* Cd2Si2AsP3 (C2): HSE06 with spin-orbit coupling where it matters, at 300 K hole density-of-states effective mass (HSE06) 0.40 m_e